DFT (LDA) run on tetragonal HfRu2As2 in I4/mmm, #139 finished: cell volume per atom = 15.8 Å³ per atom